First-principles data

At the DFT-r2SCAN level, La6CuSn2 [P-62m] shows an average Bader charge of La of 0.91 e, an average Bader charge of Cu of -1.63 e and an average Bader charge of Sn of -1.92 e.
At the DFT-r2SCAN level, Ge2SbO6 [C2/c] shows a formation energy from the elements of -1.53 eV per atom.
According to DFT-r2SCAN, Zr2P3S [P4mm] has an elastic tensor component C11 of 224 GPa, an elastic tensor component C12 of 90.0 GPa, an elastic tensor component C13 of 82.3 GPa, an elastic tensor component C33 of 248 GPa, an elastic tensor component C44 of 71.3 GPa and an elastic tensor component C66 of 93.8 GPa.
At the DFT (LDA) level, WH [P63/mmc] (-4.5% (0001) biaxial strain, out-of-plane dimension fixed) shows a near-Fermi-level density of states (DOS, window half-width ≈ 0.2 eV) of 0.325 states/eV per atom, a Fermi-surface average of v_F of 5.275 10⁵ m/s, an energy relative to the unstrained structure of 92.60 meV atom⁻¹ and a ⟨σ_∥⟩ (tension positive) of -43.06 GPa.
According to DFT-r2SCAN, Sc6AsS3 [C2/m] has a cell volume per atom of 20.5 Å³/atom.
At the DFT-r2SCAN level, Ba4Pt3Zn [Pmm2] shows a plasma frequency ω_p of 2.78 eV, an RMS Fermi velocity of 4.28 ×10⁵ m/s, a λ × ρ_0 of 30.3 ×10⁻¹⁶ Ω m², a minimum unscreened plasma frequency of 2.06 eV, a maximum plasma frequency of 3.46 eV and a ρλ product along the best axis of 22.1 ×10⁻¹⁶ Ω m².
At the MACE-MPA-0 (machine-learned potential) level, Sc4NiPt2Pd [R-3m] shows a cell volume per atom of 17.5 Å³/atom.
At the r2SCAN+rVV10 level, Hf2SSeTe2 [Pm] shows a formation energy from the elements of -1.33 eV per atom.
At the DFT-r2SCAN level, BaAg2InGe [Imm2] (remark: metallic, and in good metals electrons carry most of the heat) shows a Pugh ratio (K/G) of 2.24, a longitudinal elastic wave velocity (v_l) of 3.45 km/s, a shear-wave speed c_s of 1.83 km/s, a Debye velocity of 2.04 km/s, a Debye temperature of 208 K and a minimum lattice thermal conductivity of 0.46 W/(m K).
At the r2SCAN with spin–orbit coupling level, NaYMnBr6 [P-31c] shows a MAE density of -0.018 MJ/m³ and a magnetocrystalline energy of -0.030 meV per magnetic atom.
According to r2SCAN+U, Mn2Am2O7 [Fd-3m] has an average Bader charge of Mn of 1.94 e, an average Bader charge of Am of 2.19 e and an average Bader charge of O of -1.18 e.
According to DFT-r2SCAN, a (332)-oriented CuAl2-type Ta2Ni surface [I4/mcm] (spin-restricted) has a workfunction of 4.32 eV.